DFT results

compound  symmetry  system  functional  remark  result
Si6O7Cl10  P21/m  -  r2SCAN+rVV10 shifted to the HSE06 gap  -  static refractive index n(0) 1.61; electronic dielectric constant 2.58; refractive index n (λ = 589 nm) 1.62; optical anisotropy Δn in the long-wavelength limit 0.077; refractive-index anisotropy at 589 nm 0.081; Abbe number (ν_d) 61
a-InGaZnO4  -  nitrogen interstitial (N_i), site-averaged  r2SCAN  the same calculation in HSE06 failed its lab check; a learned potential made the glass  (0/+) charge transition level above the VBM 1.02 eV; (-/0) charge transition level above the VBM 1.48 eV; (2-/-) charge transition level above the VBM 2.58 eV; (3-/2-) charge transition level above the VBM 1.94 eV; (-/+) charge transition level above the VBM 1.25 eV; (3-/-) charge transition level above the VBM 2.26 eV
V8Al2LuNaCs2Si14O46  P1  -  r2SCAN+U+rVV10  -  site magnetic moment (max.) 1.53 μB; volume magnetization μ_0M 0.05 T; FM stabilisation energy against the most favourable competing order -7 meV per magnetic atom
NbS  Pm-3m  -  LDA  -  electronic density of states near the Fermi level (within about 0.2 eV) 0.487 states/eV per atom
Al2O3 covered by La3Al  -  -  r2SCAN  a learned potential made the glass; this method failed a lab check: effective work function on HfO₂  EWF 3.36 eV
TaCeSr2O6  P21/c  -  r2SCAN+U  -  energy above the convex hull 0.0 meV/atom; density ρ 6.61 g cm⁻³
amorphous Ge21Sn12Se67  -  -  r2SCAN+rVV10  a learned potential made the glass; this method failed its lab check; its conductivities tend to be low  harmonic Allen-Feldman heat conductivity at 300 K 0.147 W/m-K; D_th at 300 K 0.114 mm²/s
CdAg2Tl2F6  C2/m  -  r2SCAN  -  ΔH_f -1.75 eV per atom
BiNiRhO6  P42nm  -  r2SCAN  -  ⟨μ_spin(Ni)⟩ including induced moments 1.96 μB; ⟨μ_spin(Rh)⟩ including induced moments 1.64 μB
SnAuTlS3  P21/m  -  HSE06  -  calculated minimum direct band gap 1.83 eV; calculated band gap with SOC 1.24 eV; calculated smallest same-k valence-to-conduction gap with SOC 1.71 eV
W5VNb4  P4/mmm  -  r2SCAN  -  bulk modulus K 244 GPa
AlFePt2  Pmmn  (001) surface  r2SCAN  -  E_ads(O) from r2SCAN -0.13 eV; E_ads(C) from r2SCAN 3.28 eV; E_ads(C) − E_ads(O) (r2SCAN) 3.41 eV